compound, symmetry, system, method, remark, result
Ni3In2Sn, P6/mmm, -, DFT-r2SCAN, -, elastic stiffness constant C11 201 GPa; elastic stiffness constant C12 112 GPa; elastic stiffness constant C13 64.2 GPa; elastic stiffness constant C33 214 GPa; elastic stiffness constant C44 51.0 GPa
a-ITO (In:Sn = 90:10), -, -, r²SCAN+rVV10, a learned potential made the glass, phonon heat capacity C_v(100 K) in the harmonic approximation 0.164 J/(g K); phonon heat capacity C_v(150 K) in the harmonic approximation 0.237 J/(g K); phonon heat capacity C_v(200 K) in the harmonic approximation 0.292 J/(g K); phonon heat capacity C_v(250 K) in the harmonic approximation 0.332 J/(g K); phonon heat capacity C_v(300 K) in the harmonic approximation 0.360 J/(g K); phonon heat capacity C_v(400 K) in the harmonic approximation 0.395 J/(g K)
monoclinic Pb6Se5, C2/m, hole carriers, HSE06+SOC, -, Seebeck coefficient at 300 K and a carrier concentration of 1e+18 cm⁻³ -15 μV K⁻¹; Seebeck coefficient at 300 K and a carrier concentration of 1e+19 cm⁻³ -14 μV K⁻¹; Seebeck coefficient at 300 K and a carrier concentration of 1e+20 cm⁻³ -1 μV K⁻¹; Seebeck coefficient at 300 K and a carrier concentration of 1e+21 cm⁻³ 25 μV K⁻¹
orthorhombic Bi2SiO5, Cmc21, "Va_O, 8b site (0.25, 0.49, 0.22)", r²SCAN with HSE06 band edges, further charges may be stable, (2+/0) charge transition level above the VBM 2.57 eV; (2+/0) charge transition level below the CBM 1.45 eV